First-principles data

| Formula | Space group | Method | Remark | Volume per atom [Å³/atom] |
|---|---|---|---|---|
| hexagonal CaRu₃SnGe | P6̄m2 | r²SCAN | doubtful | 18.6 |